DFT results

Crystal, Space group, Functional, Limiting barrier from InP by HSE06 [eV], Barrier for holes from InP by HSE06 at the most stable face [eV], Barrier for electrons from InP by HSE06 at the most stable face [eV]
Li6MgTe4(2 0 1) slab, #137, "band alignment (HSE06, as a correction to r2SCAN+rVV10)", -0.46, -0.46, 2.37